Calculated properties

Task: estimate the r²SCAN result for Cr2Co2NiPt3 (Fmmm) (remark: doubtful: the cell isn't fully relaxed).
Answer: energy relative to the composition-weighted average of CrCoPt2 and CrCoNi2 in their P4/mmm forms 17.64 meV atom⁻¹, ν_VRH 0.295, isotropic aggregate VP 3.523 km/s, shear sound speed (polycrystalline) 1.900 km/s and Debye temperature ΘD from the average sound velocity 266.1 K